Computed values

r2SCAN meta-GGA run on La2ScPt4Al3 in P-4m2 finished: unit-cell volume = 202.7 Å³, number of atoms in the cell = 10, volume per atom = 20.27 Å³